crystal, symmetry, case, method, intragranular κ_lat along the a axis (grain size 100 nm) [W/m·K], b-axis lattice thermal conductivity of a single 100 nm grain [W/m·K], lattice thermal conductivity along the c axis within a single 100 nm grain [W/m·K]
Mg4NF5, C2/m, at a temperature of 300 K, r2SCAN, 1.9, 4.0, 1.5
CuNiFeF6, P42nm, at a temperature of 300 K, r2SCAN+U, 3.3, 3.3, 2.7